First-principles data

According to DFT (PBE), copper indium ditelluride (CuInTe$_2$) in C2/m has a conventional cell volume of 201.9 Å³ and a number of atoms in the cell of 8.
According to HSE06 hybrid DFT, CaRuSi$_2$ in P4/mmm has a conventional cell volume of 64.38 Å³ and a number of formula units Z of 1.